{"compound": "tetragonal LaCuGa3", "space_group": "I4mm", "method": "DFT (r2SCAN)", "plasma energy (a) [eV]": 5.0, "plasma energy (c) [eV]": 4.0}
{"compound": "monoclinic La2YRhO6", "space_group": "P2_1/c", "method": "DFT (r2SCAN)", "gap slope with pressure [meV/GPa]": 14.5, "theoretical gap slope with log volume [eV]": -2.45, "theoretical least direct gap slope with log volume [eV]": -2.91, "hydrostatic bulk modulus [GPa]": 169}
{"compound": "Bi6Ti3RuO18", "space_group": "P1", "system": "(10-1) surface, ending in O over O, Bi, half a plane of O and Ti and, on the other side, ending in half a plane of O over Bi", "method": "DFT (r2SCAN)", "mean surface energy [J/m²]": 0.84, "mean tensile surface stress averaged over directions [N/m]": -0.4}
{"compound": "crystalline NbTiC2 gate electrode on a-Al2O3", "method": "r²SCAN with HSE06 band edges", "remark": "a learned potential made the glass; doubtful", "hole barrier [eV]": 4.306}
{"compound": "triclinic CsPO2S", "space_group": "P-1", "method": "r²SCAN+rVV10", "shear modulus [GPa]": 7.7, "Young's modulus [GPa]": 20.4, "Poisson ratio": 0.32, "density [g/cm³]": 3.35, "hydrostatic bulk modulus [GPa]": 18.4, "universal anisotropy index": 0.80}
{"compound": "cubic MnCo2", "space_group": "Fd-3m", "method": "PET-OMat-S (machine-learned potential)", "volume [Å³/atom]": 12}
{"compound": "KBaNpS4", "space_group": "I4mm", "method": "r²SCAN+rVV10", "magnetic moment [μB/atom]": 0.0}
{"compound": "Mo3Co2N", "space_group": "P4132", "method": "DFT (r2SCAN)", "remark": "metallic, and in good metals electrons carry most of the heat", "bulk over shear modulus": 2.88, "longitudinal sound speed [km/s]": 6.55, "transverse sound speed [km/s]": 3.19, "mean sound speed [km/s]": 3.58, "Debye temperature [K]": 464, "minimum lattice thermal conductivity [W/(m K)]": 1.4}
{"compound": "orthorhombic V2Si", "space_group": "Pnma", "measured": "V2Si (phase not stated): density = 5.48 g/cm³ (288 to 298 K)", "method": "DFT (r2SCAN)", "shear modulus [GPa]": 116, "Young's modulus [GPa]": 274, "Poisson ratio": 0.18, "density [g/cm³]": 5.41, "hydrostatic bulk modulus [GPa]": 142, "universal anisotropy index": 0.39}
{"compound": "monoclinic MoP2O7", "space_group": "P2_1/c", "method": "r²SCAN+U", "electron density of states mass [m_e]": 16, "effective density of conduction states at 300 K [per cm³]": 1.5e+21, "distance to the next conduction band of its spin [eV]": 0.00, "hole density of states mass [m_e]": 16, "effective density of valence states at 300 K [per cm³]": 1.5e+21, "distance to the next valence band of its spin [eV]": 0.00}
{"compound": "monoclinic Tl2PaCl6", "space_group": "P2_1/c", "method": "r²SCAN+rVV10 shifted to the HSE06 gap", "refractive index at long wavelengths": 1.84, "electronic permittivity": 3.40, "refractive index at 589 nm": 1.88, "birefringence at long wavelengths": 0.007, "birefringence at 589 nm": 0.008, "Abbe number": 36}
{"compound": "tetragonal Cs3Tl2Br7", "space_group": "I4/mmm", "method": "r²SCAN+rVV10", "mean Bader charge (Cs) [e]": 0.87, "mean Bader charge (Tl) [e]": 0.88, "mean Bader charge (Br) [e]": -0.62}
{"compound": "rhombohedral Al7As2Sb5", "space_group": "R3m", "method": "DFT (r2SCAN)", "lowest optical phonon at the zone centre (negative if imaginary) [cm⁻¹]": 33.33}
{"compound": "cubic Mg2In6N", "space_group": "Fm-3m", "method": "DFT-PBEsol", "density [g/cm³]": 6.058, "mean distance to the nearest neighbour [Å]": 2.585, "lattice constant a [Å]": 9.375, "mean distance from the In site to its first shell of neighbours [Å]": 2.376}
{"compound": "tetragonal MgRhPt2B", "space_group": "P4/mmm", "method": "DFT (r2SCAN)", "theoretical band gap [eV]": 0.0}
{"compound": "tetragonal MgNiO2", "space_group": "P4/mmm", "method": "r²SCAN+U", "highest phonon frequency [cm-1]": 642, "highest longitudinal phonon frequency at gamma [cm-1]": 642, "mean phonon frequency [cm-1]": 365, "Debye temperature of the mean phonon frequency [K]": 700, "widest phonon gap [cm-1]": 0, "zero point energy [meV/atom]": 67.8}
{"compound": "BiGaGeO5", "space_group": "C2/c", "method": "DFT (r2SCAN)", "density [g/cm³]": 7.33}
{"compound": "orthorhombic Ba2FeSbS5", "space_group": "Pnma", "system": "T = 600 K", "method": "r²SCAN+rVV10", "frequency below which heat is carried (50%) [cm-1]": 32, "frequency below which heat is carried (90%) [cm-1]": 64}
{"compound": "monoclinic Cs8Au3Br4", "space_group": "C2/m", "method": "r²SCAN+rVV10", "distance to the next valence band of its spin [eV]": 2.85}
{"compound": "Y2CoTi2N5", "space_group": "C2/m", "method": "DFT (r2SCAN)", "density [g/cm³]": 5.78, "energy above competing phases [meV/atom]": 123, "cohesive energy [eV/atom]": 6.10, "states at Fermi level [per eV per atom]": 0.09}
{"compound": "trigonal Pb2NH", "space_group": "P-3m1", "method": "vdW-DF2", "elastic constant C13 [GPa]": 19.24, "elastic constant C33 [GPa]": 65.97, "elastic constant C44 [GPa]": 5.88, "Poisson's ratio (Hill average)": 0.396, "longitudinal speed of sound in a polycrystal [km/s]": 2.494, "transverse speed of sound in a polycrystal [km/s]": 1.036}
{"compound": "orthorhombic DyICl2", "space_group": "Cmcm", "method": "hybrid DFT (HSE06)", "remark": "4f levels left out", "theoretical least direct gap [eV]": 3.57, "theoretical band gap with spin-orbit coupling [eV]": 3.20}
{"compound": "orthorhombic Au3SF2", "space_group": "Immm", "system": "uniaxial strain ∥ [100]: +2.4%, transverse dimensions constant", "method": "HSE06+D3(BJ)", "lowest optical phonon at the zone centre (negative if imaginary) [cm⁻¹]": -113.1}
{"compound": "half-Heusler HfPtGe", "system": "uniaxial [001] strain of +1.2%", "method": "optB88-vdW", "lowest optical phonon at the zone centre (negative if imaginary) [cm⁻¹]": 167.8}